Simulation summary

MgZr2Si (P4/mmm) by r2SCAN → volume of the unit cell (4 atoms) 77.01 Å³
RbAgGaF5 (Pmmm) by PBEsol → cell volume 131.9 Å³, number of atoms in the cell 8
FeCl4 (Cmmm) by r2SCAN+rVV10 → unit-cell volume 225.2 Å³, number of formula units Z 2
TiNbGe2Si2 (C2) by PBEsol → conventional cell volume 178.8 Å³, number of formula units Z 2
CdGa4As4Se (Cm) by SevenNet-0 (machine-learned potential) → cell volume V (20 atoms) 496.7 Å³
NiSe (R3m) by r2SCAN → unit-cell volume (hexagonal axes, 18 atoms) 289.1 Å³
Tl2Cr2GeS6 (C2/m) by r2SCAN → unit-cell volume 487.1 Å³, number of atoms in the cell 22
LaRhAs (I41md) by r2SCAN → volume of the unit cell 264.4 Å³, number of formula units Z 4
PbGeCO6 (P2) by SevenNet-0+D3(BJ) (machine-learned potential) → unit cell volume (Z = 1) 128.5 Å³, volume per atom 14.28 Å³
face-centered cubic Sb by PBEsol → conventional cell volume (4 atoms) 104.0 Å³
ZrAu7 (Fm-3m) by PET-OMat-S (machine-learned potential) → unit cell volume 587.1 Å³, number of formula units Z 4
Cu2S (P43212) by r2SCANh → volume of the unit cell 176.0 Å³, number of formula units Z 4
HfTe4 (P4/mcc) by r2SCAN → cell volume (Z = 2) 323.5 Å³
zinc-blende HgS by r2SCAN+rVV10 → unit cell volume (Z = 4) 206.4 Å³
SrFeZn2H8 (P-3m1) by r2SCAN → unit cell volume (12 atoms) 105.1 Å³
K2LiYP2 (Ibam) by HSEsol → cell volume V (Z = 4) 652.3 Å³
LaYNCl3 (P21/m) by HSE06 → cell volume V (12 atoms) 294.2 Å³, volume per atom 24.52 Å³
Nb4Mo2Ga3C3 (C2/c) by r2SCAN → unit cell volume (48 atoms) 673.0 Å³
MgMnCu4Si2S8 (Pm) by PBEsol → cell volume (16 atoms) 288.5 Å³, volume per atom 18.03 Å³
InBC (P-6m2) by PBE → unit cell volume 37.47 Å³, number of formula units Z 1
HfTaMo2Si4 (Pmmm) by PBE → volume of the unit cell 124.3 Å³, number of atoms in the cell 8
Ca2PtO4 (Cmmm) by r2SCAN → unit-cell volume (14 atoms) 201.7 Å³, volume per atom 14.41 Å³
TaCo2Al (P4/mmm) by HSE06 → unit-cell volume (Z = 1) 49.77 Å³
rutile-type CrO2 by PBEsol (remark: not the ground state) → unit cell volume (6 atoms) 55.63 Å³, volume per atom 9.271 Å³